Calculated properties

Cs₂PaS₆Sc₂ (space group C2/m, #12) was studied in r2SCAN+rVV10, where its zz component of the Cs electric-field-gradient tensor in its principal axis system equals -15.1 ×10²¹ V/m², its asymmetry parameter η of the Cs EFG tensor equals 0.01, its magnitude of e²qQ/h at the Cs site equals 1.25 MHz, its highest Cs NQR frequency equals 0.268 MHz, its zz component of the Sc electric-field-gradient tensor in its principal axis system equals 0.60 ×10²¹ V/m² and its asymmetry parameter η of the Sc EFG tensor equals 0.03.